- orthorhombic AlAs3BIn (Pmn21): DFT (r2SCAN) E_form -0.19 eV/atom
- monoclinic Al6CuNiPt2 (Cm): DFT (r2SCAN) E_form -0.77 eV/atom
- cubic AlCo2Si (Fm-3m): DFT (r2SCAN) E_form -0.52 eV/atom
- cubic ordered Hf0.5Ti0.5Nb (F-43m): DFT (r2SCAN) E_form 0.07 eV/atom